First-principles data

GGA-PBEsol predicts that Sb4AlN5 in I-4m2 has a unit cell volume (Z = 2) of 325.4 Å³ and a volume per atom of 16.27 Å³.

GGA-PBEsol gives ZrSnO4 in I41/a a unit cell volume (Z = 4) of 272.7 Å³.

HSE gives CdI2-type VCl₂ a unit cell volume of 75.60 Å³ and a number of atoms in the cell of 3.

PET-OMat-S (machine-learned potential) predicts that NbMo₃ in No. 225 has a cell volume (16 atoms) of 261.3 Å³ and a volume per atom of 16.33 Å³.

r²SCAN gives RbScO₂ in No. 194 a unit-cell volume of 116.9 Å³ and a number of formula units Z of 2.

GGA-PBEsol gives Sr₆Te₄SSe in No. 12 a cell volume V of 800.6 Å³, a number of formula units Z of 2 and a volume per atom of 33.36 Å³.

GGA-PBEsol predicts that AuCuSn₂ in No. 146 has a volume of the conventional unit cell (hexagonal axes, Z = 9) of 736.8 Å³.

HSE predicts that Ga₃B₂As₄Sb in No. 44 has a cell volume (Z = 2) of 397.2 Å³.

r²SCAN predicts that BaSbO3 in C2/m has a volume of the unit cell (Z = 4) of 304.2 Å³.

r²SCAN gives Ti₄VN₄ in No. 87 a cell volume (Z = 2) of 185.4 Å³.

r2SCAN+rVV10 predicts that Ga3AlP2Sb2 in R3m has a unit-cell volume (hexagonal axes) of 583.4 Å³ and a number of formula units Z of 3.

r²SCAN predicts that Ca3IrO6 in P21/c has a unit cell volume of 255.6 Å³ and a number of atoms in the cell of 20.

rMS-RPBEl predicts that CaCO3 in Imm2 has a cell volume V (10 atoms) of 127.7 Å³.

r²SCAN gives Rb₂S in No. 62 a cell volume (Z = 4) of 422.4 Å³.

HSEsol+SOC gives Ge2ZnS2Te in P3m1 a cell volume V (6 atoms) of 135.4 Å³ and a volume per atom of 22.57 Å³.

HSE predicts that Au₄InGaAl₂S₈ in No. 38 has a unit cell volume of 694.8 Å³ and a number of formula units Z of 2.